With r2SCAN + spin-orbit coupling, we obtain for electrons in Ba5Sb2OSe (P4/mmm) (remark: The undoped crystal's own electrons and holes change the coefficient by 10 μV/K or more up to 10¹⁸ per cm³ at 900 K, and the second set's often at heavier doping and lower temperature too. Those values hang on the gap, and on giving electrons and holes the same relaxation time. r2SCAN usually makes a gap too narrow) a largest ratio of power factor to scattering time at 300 K of 8.0 ×10¹⁰ W/(m K² s), a largest ratio of power factor to scattering time at 600 K of 22 ×10¹⁰ W/(m K² s) and a largest ratio of power factor to scattering time at 900 K of 37 ×10¹⁰ W/(m K² s). With HSE06 + spin-orbit coupling, we obtain for electrons in CsNb(PO4)2 (C2/m) a (S²σ/τ)_max at T = 300 K subject to abs(S) ≥ 100 μV/K of 10 ×10¹⁰ W/(m K² s). Calculations on p-type transport in TiRuGe (Ima2) with r2SCAN + spin-orbit coupling (remark: The undoped crystal's own electrons and holes change the coefficient by 10 μV/K or more up to 10²¹ per cm³ at 300 K, up to 10²¹ at 600 K and up to 10²¹ at 900 K, and the second set's often at heavier doping and lower temperature too. Those values, of which some even have their sign reversed, hang on the overlap, and on giving electrons and holes the same relaxation time. HSE06 gives these bands no gap) yield a largest ratio of power factor to scattering time at 300 K of 0.017 ×10¹⁰ W/(m K² s). With HSE06 + spin-orbit coupling, we obtain for free carriers (electrons) in IrSbTe (P213) a (S²σ/τ)_max at T = 300 K subject to abs(S) ≥ 100 μV/K of 3.7 ×10¹⁰ W/(m K² s) and a (S²σ/τ)_max at T = 600 K subject to abs(S) ≥ 100 μV/K of 18 ×10¹⁰ W/(m K² s). With r2SCAN + spin-orbit coupling, we obtain for free carriers (electrons) in rock-salt potassium fluoride a largest ratio of power factor to scattering time at 300 K of 3.1 ×10¹⁰ W/(m K² s), a largest ratio of power factor to scattering time at 600 K of 8.7 ×10¹⁰ W/(m K² s) and a largest ratio of power factor to scattering time at 900 K of 16 ×10¹⁰ W/(m K² s). Calculations on free carriers (electrons) in TeSe (P1) with r2SCAN + spin-orbit coupling (remark: The undoped crystal's own electrons and holes change the coefficient by 10 μV/K or more up to 10¹⁸ per cm³ at 600 K and up to 10¹⁹ at 900 K, and the second set's often at heavier doping and lower temperature too. Those values hang on the gap, and on giving electrons and holes the same relaxation time. r2SCAN usually makes a gap too narrow. HSE06 gives these bands a gap of 0.86 eV) yield a (S²σ/τ)_max at T = 300 K subject to abs(S) ≥ 100 μV/K of 4.0 ×10¹⁰ W/(m K² s). Calculations on free carriers (electrons) in BaSrO2 (P4/mmm) with HSE06 + spin-orbit coupling yield a largest ratio of power factor to scattering time at 300 K of 10 ×10¹⁰ W/(m K² s), a largest ratio of power factor to scattering time at 600 K of 30 ×10¹⁰ W/(m K² s) and a largest ratio of power factor to scattering time at 900 K of 54 ×10¹⁰ W/(m K² s). Calculations on p-type transport in BiRhS (P213) with r2SCAN + spin-orbit coupling (remark: The undoped crystal's own electrons and holes change the coefficient by 10 μV/K or more up to 10¹⁹ per cm³ at 600 K and up to 10²⁰ at 900 K, and the second set's often at heavier doping and lower temperature too. Those values hang on the gap, and on giving electrons and holes the same relaxation time. r2SCAN usually makes a gap too narrow. HSE06 gives these bands a gap of 0.74 eV) yield a largest ratio of power factor to scattering time at 300 K of 16 ×10¹⁰ W/(m K² s), a largest ratio of power factor to scattering time at 600 K of 39 ×10¹⁰ W/(m K² s) and a largest ratio of power factor to scattering time at 900 K of 54 ×10¹⁰ W/(m K² s). Calculations on free carriers (electrons) in Ba2SiSe3S (P21/m) with HSE06 + spin-orbit coupling yield a (S²σ/τ)_max at T = 600 K subject to abs(S) ≥ 100 μV/K of 19 ×10¹⁰ W/(m K² s). With HSE06 + spin-orbit coupling, we obtain for electrons in Ba4BiSbO (I4mm) a largest ratio of power factor to scattering time at 300 K of 2.3 ×10¹⁰ W/(m K² s). Calculations on free carriers (electrons) in arsenopyrite-type RuSbS with r2SCAN + spin-orbit coupling (remark: The undoped crystal's own electrons and holes change the coefficient by 10 μV/K or more up to 10¹⁹ per cm³ at 900 K, and the second set's often at heavier doping and lower temperature too. Those values hang on the gap, and on giving electrons and holes the same relaxation time. r2SCAN usually makes a gap too narrow. HSE06 gives these bands a gap of 1.49 eV) yield a largest ratio of power factor to scattering time at 300 K of 19 ×10¹⁰ W/(m K² s), a largest ratio of power factor to scattering time at 600 K of 40 ×10¹⁰ W/(m K² s) and a largest ratio of power factor to scattering time at 900 K of 52 ×10¹⁰ W/(m K² s). With r2SCAN + spin-orbit coupling, we obtain for electrons in BiSc3S6 (P21/m) a largest ratio of power factor to scattering time at 300 K of 4.5 ×10¹⁰ W/(m K² s), a largest ratio of power factor to scattering time at 600 K of 7.5 ×10¹⁰ W/(m K² s) and a largest ratio of power factor to scattering time at 900 K of 8.1 ×10¹⁰ W/(m K² s).